Calculated properties

With r²SCAN, we obtain for ZrTaN3 (space group R-3) a volume of the unit cell (hexagonal axes) of 365.7 Å³, a number of formula units Z of 6 and a volume per atom of 12.19 Å³.
With r2SCAN+rVV10, we obtain for Cs2TlMnBr3Cl3 (space group I4/mmm) a volume of the conventional unit cell of 1287 Å³, a number of formula units Z of 4 and a volume per atom of 32.18 Å³.
Calculations on BaRu2BP (space group I4mm) with DFT-LDA yield a volume of the conventional unit cell (Z = 2) of 179.0 Å³ and a volume per atom of 17.90 Å³.
With SOGGA, we obtain for Sc2ZnAg (space group Fm-3m) a conventional cell volume (Z = 4) of 298.8 Å³.
With r²SCAN, we obtain for BaPdGaAl (space group R3m) a cell volume V (hexagonal axes) of 299.2 Å³, a number of atoms in the cell of 12 and a volume per atom of 24.93 Å³.
With PBE+U, we obtain for Li2Mn2Nb2O9 (space group C2/c) a unit cell volume (Z = 4) of 664.2 Å³.
With MACE-MPA-0 (machine-learned potential), we obtain for Ba2LaNbO6 (space group R-3) a unit cell volume (hexagonal axes, 30 atoms) of 500.4 Å³.
Calculations on AgCuIn2Bi2 (space group F222) with GGA-PBEsol yield a unit cell volume (Z = 4) of 548.4 Å³ and a volume per atom of 22.85 Å³.
With rev-vdW-DF2, we obtain for AgBiTe2 (space group R-3m) a cell volume V (hexagonal axes) of 351.4 Å³ and a number of atoms in the cell of 12.
With PBE+D3(BJ), we obtain for Mg2SbTe2 (space group P63/mmc) a unit cell volume of 271.8 Å³ and a number of atoms in the cell of 10.
Calculations on CaBe2P2 (space group P-3m1) with PET-OMAD-S (machine-learned potential) yield a unit cell volume (5 atoms) of 78.06 Å³.
Calculations on LiBa2AgSb2 (space group P-6m2) with DFT-LDA yield a unit cell volume (Z = 1) of 177.1 Å³.